Simulation summary

[HSE06] IrUSi3 [No. 107], Pd atom occupying an Ir lattice site, 1 of 5 replaced: density of states within about 0.4 eV of the Fermi level = 0.299 states/eV per atom, spin polarisation near the Fermi level = 19.07 %, net spin moment of the cell = 13.54 μB, largest spin moment on one atom = 2.438 μB
[PBEsol] AuPt8NiRu2 [No. 25], 1:1 superlattice: density of states within about 0.4 eV of the Fermi level = 1.475 states/eV per atom, spin polarisation near the Fermi level = -6.37 %, largest spin moment on one atom = 0.662 μB
[HSE06] SrPt3P [C2/m] (remark: doubtful: the cell's symmetry or starting geometry may have kept it from a lower structure): density of states within about 0.4 eV of the Fermi level = 0.318 states/eV per atom
[PBEsol] Mg5RhIn2 [Amm2]: density of states within about 0.4 eV of the Fermi level = 0.314 states/eV per atom, energy of mixing from Rh3In and Mg3In in the P63/mmc structure = -91.90 meV/atom
[LDA] Sn2Si9C [No. 156], neutral Si vacancy defect (site 1 of 9), 36 atoms per supercell (remark: doubtful: a label or description may not fit the structure that was computed): density of states within about 0.4 eV of the Fermi level = 0.149 states/eV per atom
[HSE06] Hf5Co2Au [I4/mcm], neutral Au-on-Co antisite, 32-atom cell: density of states within about 0.4 eV of the Fermi level = 0.638 states/eV per atom
[r²SCAN] AgSr5O6 [No. 12]: density of states within about 0.4 eV of the Fermi level = 0.347 states/eV per atom
[HSE06] La2SbSe [No. 166]: density of states within about 0.4 eV of the Fermi level = 0.327 states/eV per atom
[BEEF-vdW] Al12NiCu [No. 148], -0.5% [11-20] uniaxial strain: density of states within about 0.4 eV of the Fermi level = 0.393 states/eV per atom
[LDA] Sb8Te3 [No. 166]: density of states within about 0.4 eV of the Fermi level = 0.180 states/eV per atom
[HSE06] Ga5MoSc2 [No. 107]: density of states within about 0.4 eV of the Fermi level = 0.331 states/eV per atom
[r²SCAN+SOC] Zn4Ir4Y3LaCa4 [No. 5]: density of states within about 0.4 eV of the Fermi level = 0.606 states/eV per atom
[LDA] Y3PSe2 [No. 12]: density of states within about 0.4 eV of the Fermi level = 0.419 states/eV per atom
[PBEsol] MoVPtSe6, neutral Se vacancy defect (next to 2 Mo and 1 Pt) in a sheet, 27 atoms per supercell: density of states within about 0.4 eV of the Fermi level = 0.472 states/eV per atom
[OFR2] Zn3Hf3N [No. 227], Ga atom occupying a Zn lattice site (12-fold site), 1 of 12 replaced: density of states within about 0.4 eV of the Fermi level = 0.570 states/eV per atom
[AM05] Sc3TiNiPt [P4/mmm], 1 + 1 superlattice: density of states within about 0.4 eV of the Fermi level = 0.991 states/eV per atom, largest spin moment on one atom = 0.000 μB
[N12] Sc6Zn2Cd3Si [Amm2]: density of states within about 0.4 eV of the Fermi level = 0.807 states/eV per atom
[r²SCAN-L] Pd3InSn2 [P63/mmc]: density of states within about 0.4 eV of the Fermi level = 0.516 states/eV per atom
[LDA] Ag4Al3 [R3m], neutral Ag interstitial, 28-atom cell (remark: doubtful): density of states within about 0.4 eV of the Fermi level = 0.255 states/eV per atom
[r²SCAN+SOC] InGa7N7As [Pm], neutral N vacancy (site 3 of 7), 32-atom cell: density of states within about 0.4 eV of the Fermi level = 0.110 states/eV per atom
[WC] La2Nb2O5S2 [I4/mmm]: density of states within about 0.4 eV of the Fermi level = 0.358 states/eV per atom
[PBEsol] Ni3La4Sb8 [No. 115], Bi atom occupying a Sb lattice site (site 3 of 4), with 6.25% bismuth (remark: doubtful): density of states within about 0.4 eV of the Fermi level = 0.627 states/eV per atom
[r²SCAN+D3(BJ)-ATM+SOC] Ag4ScMg [No. 216]: density of states within about 0.4 eV of the Fermi level = 0.496 states/eV per atom
[TM] CrCuBaAs2 [No. 119], ++− spin pattern: density of states within about 0.4 eV of the Fermi level = 0.699 states/eV per atom, spin polarisation near the Fermi level = 7.31 %, largest spin moment on one atom = 2.699 μB, energy relative to the parallel start = 239.6 meV per Cr atom
[HISS] Zr2InN [P21/m], C substituting for N, 1 in 8: density of states within about 0.4 eV of the Fermi level = 0.406 states/eV per atom
[vdW-DF2] V2MgO4 [No. 141], Ag atom occupying a Mg lattice site, 1 of 4 replaced (remark: not the ground state): density of states within about 0.4 eV of the Fermi level = 0.591 states/eV per atom, spin polarisation near the Fermi level = 95.44 %, net spin moment of the cell = 14.98 μB, largest spin moment on one atom = 1.759 μB
[vdW-DF-cx] GaCo6Cu5 [No. 65]: density of states within about 0.4 eV of the Fermi level = 1.143 states/eV per atom, spin polarisation near the Fermi level = -70.78 %, largest spin moment on one atom = 1.514 μB
[EV93] Pd9CoMn2 [No. 139], I4/mmm-ordered, unlike-pair fraction 56%: density of states within about 0.4 eV of the Fermi level = 0.926 states/eV per atom, spin polarisation near the Fermi level = -28.29 %, largest spin moment on one atom = 3.929 μB
[r²SCAN+rVV10] Rh4Nb4As3P [No. 6]: density of states within about 0.4 eV of the Fermi level = 0.593 states/eV per atom
[HISS] Bi3Yb4 [No. 220], neutral C in an interstitial position, 28 atoms per supercell: density of states within about 0.4 eV of the Fermi level = 0.482 states/eV per atom
[PBEsol] Cu3SrBa2As3 [No. 155], R32-ordered, unlike-pair fraction 67%: density of states within about 0.4 eV of the Fermi level = 0.309 states/eV per atom
[mBEEF] Nb7B6S [No. 5], middle dopant pair: density of states within about 0.4 eV of the Fermi level = 0.366 states/eV per atom